First-principles data

Within r2SCAN meta-GGA, the (001) facet of CsNS$_{2}$O$_{4}$F$_{2}$ [P2$_{1}$/c] (top layer F, then O, from the bulk band edges) is found to have a surface ionization potential (IP) of 8.01 eV.